DFT results

r²SCAN run on ScMgAlH₈ [P2] finished: atomic volume = 9 Å^3/atom
GGA-PBE run on CoAgAl2 [Fm-3m] finished: atomic volume = 14 Å^3/atom